Computed values

Within r2SCAN+D3(BJ), orthorhombic BaN6 in Fddd is found to have a volume of the unit cell (Z = 8) of 950.2 Å³.
NaCl-type CsCl was studied in PET-OMAD-S (machine-learned potential), where its volume of the unit cell equals 327.0 Å³, its number of atoms in the cell equals 8 and its volume per atom equals 40.87 Å³.
hexagonal RuCu in P-6m2 was studied in BLYP, where its volume of the unit cell equals 27.69 Å³ and its number of formula units Z equals 1.
Within r2SCAN+U, tetragonal KBiTi2O6 in P4/mmm is found to have a volume of the unit cell (10 atoms) of 118.7 Å³.
Within DFT-r2SCAN, tetragonal Ni9Zn2Sn in P4/mmm is found to have a volume of the unit cell (Z = 1) of 138.6 Å³.
monoclinic C10H18Cl2O2 in P21 was studied in r2SCAN+rVV10, where its volume of the unit cell (Z = 2) equals 547.2 Å³.
Within DFT-PBEsol, fcc Cu is found to have a volume of the unit cell (4 atoms) of 45.79 Å³.
Within r2SCAN+D3(BJ)-ATM, BaCdLa2O5 in Immm is found to have a volume of the unit cell (Z = 2) of 304.4 Å³.